intermetallic Y₂ZnSn (P2₁/m, no. 11), (010) slab, 8.4 Å thick layer by GGA-PBEsol => work function Φ 3.35 eV
intermetallic Pd₃Ag₈ (C2/m, no. 12) by r²SCAN => Fermi-level DOS projected onto Pd 4d orbitals (per eV per Pd atom) 0.22, Fermi-level DOS projected onto Ag 4d orbitals (per eV per Ag atom) 0.038
ZnInGa2 (P21/m) by r²SCAN (remark: elastically unstable) => C46 -11.0 GPa
intermetallic Sr₆Pd₂Au (P3̄1m, no. 162) by r²SCAN => absorption cross section per unit volume of a small sphere in water from 400 to 700 nm 52 μm²/μm³, absorption cross section per unit volume of a small sphere in water from 700 to 1350 nm 6.9 μm²/μm³
CaAl2Te4 (I422) by r2SCAN+rVV10 => shortest Al–Te bond length 2.63 Å, shortest Ca–Te bond length 3.42 Å
intermetallic MgPd₅Pt₆ (Immm, no. 71) by r²SCAN => CIELAB lightness L* 88, colour parameter a* 0.00, CIELAB b* (+ yellow, − blue) 4, chroma C* 4
Sc4Pd2In5 (P2/m) by r2SCAN with the coupling to phonons => r2SCAN electronic specific heat coefficient γ, including any spin-orbit correction 27.18 mJ/(mol K²)
BaBi₀.₇₅Zr₀.₂₅O₃ (Pm3̄m, no. 221), random solid solution by r²SCAN => mean separation between nearest-neighbor zirconium and oxygen atoms 2.11 Å, mean separation between nearest-neighbor bismuth and oxygen atoms 2.21 Å